Calculated properties

Ti3Pt (space group Pm-3m) / PBEsol+DMFT / linear specific heat coefficient γ 17.424 mJ/(mol K²)
Lu2Mo2O7 (space group I41/a) / r2SCAN+U, quasi-harmonic to first order, at constant pressure, with the electrons' part, if any / heat capacity at constant pressure at room temperature (r2SCAN+U) 222 J/(mol K)
NbMoRu (space group P4/nmm) / r²SCAN / E above hull 107 meV/atom / energy of cohesion 6.23 eV atom⁻¹ / density of states at the Fermi energy 0.65 per eV per atom / band value of the electronic specific heat coefficient 4.59 mJ/(mol K²) / density 10.1 g/cm3
Mn24Ru5 (space group C2) / r²SCAN / E above hull 80 meV/atom / energy of cohesion 3.78 eV atom⁻¹ / density of states at the Fermi energy 0.57 per eV per atom / band value of the electronic specific heat coefficient 38.9 mJ/(mol K²) / density 7.63 g/cm3
SnBi2Po4 (space group R-3m) / r2SCAN+rVV10 / energy of cohesion 2.78 eV atom⁻¹ / density of states at the Fermi energy 0.003 per eV per atom / band value of the electronic specific heat coefficient 0.056 mJ/(mol K²) / density 9.10 g/cm3 / formation energy per atom including spin-orbit coupling -0.078 eV atom⁻¹
VGeSb (space group I4mm), lattice fixed to that of VGeAs / PBEsol+DMFT / linear specific heat coefficient γ 4.773 mJ/(mol K²)
C4H4CoN2O6V2 (space group C2/c) / r2SCAN+rVV10 / vibrational entropy S_vib at T = 50 K 17 J/(mol K) / vibrational entropy S_vib at T = 100 K 65 J/(mol K) / vibrational entropy S_vib at T = 200 K 165 J/(mol K) / vibrational entropy S_vib at T = 298 K 253 J/(mol K) / vibrational entropy S_vib at T = 600 K 464 J/(mol K) / vibrational entropy S_vib at T = 1000 K 659 J/(mol K)
CsNiH (space group Cmcm) / PBEsol+DMFT / linear specific heat coefficient γ 2.772 mJ/(mol K²)
Cs2Mo3O10 (space group C2/c) / r²SCAN / heat capacity at constant volume (50 K) 98 J/(mol K) / heat capacity at constant volume (100 K) 162 J/(mol K) / heat capacity at constant volume (200 K) 240 J/(mol K) / heat capacity at constant volume (298 K) 284 J/(mol K) / heat capacity at constant volume (600 K) 342 J/(mol K) / heat capacity at constant volume (1000 K) 362 J/(mol K)
α-Li3CrF6 / harmonic phonons (r2SCAN+U, with PBEsol+U's Born charges) / high-to-low edge ratio of the lowest vibrational band gap in r2SCAN with a Hubbard U correction (1 if no gap exists) 1 / zero-point energy (r2SCAN+U) 60.8 meV/atom / r2SCAN+U vibrational entropy S_vib at 298 K 194 J/(mol K) / phonon heat capacity at 298 K in the harmonic approximation (r2SCAN+U) 200 J/(mol K)
Ti2Ir3Ga2 (space group R-3m) / r²SCAN / E above hull 86 meV/atom / energy of cohesion 5.99 eV atom⁻¹ / density of states at the Fermi energy 0.26 per eV per atom / band value of the electronic specific heat coefficient 4.34 mJ/(mol K²) / density 12.28 g/cm3 / formation energy per atom including spin-orbit coupling -0.774 eV atom⁻¹
Zr6CuZn (space group Pm-3) / r²SCAN / E above hull 77 meV/atom / energy of cohesion 4.99 eV atom⁻¹ / density of states at the Fermi energy 1.06 per eV per atom / band value of the electronic specific heat coefficient 19.92 mJ/(mol K²) / density 6.90 g/cm3
Cs2AgCu2Br6 (space group C2/m) / r2SCAN+rVV10 / E above hull 24 meV/atom / energy of cohesion 3.00 eV atom⁻¹ / density of states at the Fermi energy 0.27 per eV per atom / band value of the electronic specific heat coefficient 7.0 mJ/(mol K²) / density 4.77 g/cm3
CoAu3Al4 (space group P-3m1) / PBEsol+DMFT / linear specific heat coefficient γ 11.376 mJ/(mol K²)
La3ZnO (space group Imma) / r2SCAN+rVV10 / heat capacity at constant volume (50 K) 58.0 J/(mol K) / heat capacity at constant volume (100 K) 90.0 J/(mol K) / heat capacity at constant volume (200 K) 111.5 J/(mol K) / heat capacity at constant volume (298 K) 118.0 J/(mol K) / heat capacity at constant volume (600 K) 123.0 J/(mol K) / heat capacity at constant volume (1000 K) 124.0 J/(mol K)
Ca2GaSnN3 (space group Pnma) / PET-MAD, harmonic, on a structure that the potential relaxed and DFT didn't / upper-to-lower edge frequency ratio of the lowest phonon band gap (machine-learning potential, 1 if no gap) 1.02 / zero-point vibrational energy (ZPVE) from a machine-learning interatomic potential 55.0 meV/atom / MLIP vibrational entropy S_vib at 298 K 157.5 J/(mol K)